r²SCAN with HSE06 band edges gives a Sr interstitial in α-SrCN$_2$ (space group Pnma, #62) (optimal growth conditions for forming the defect) (remark: further charges may be stable) a defect formation energy of the +2 charge state for E$_F$ at the valence band edge of -3.66 eV, a defect formation energy of the +1 charge state for E$_F$ at the valence band edge of -0.56 eV and a defect formation energy of the 0 charge state for E$_F$ at the valence band edge of 2.81 eV.
HSE06 predicts that Pd$_2$FrO$_3$ (space group R-3m, #166) has a calculated smallest direct gap of 2.18 eV, a calculated electronic band gap E$_g$ with SOC included of 1.78 eV and a calculated direct gap E$_g$,dir with spin-orbit coupling included of 2.05 eV.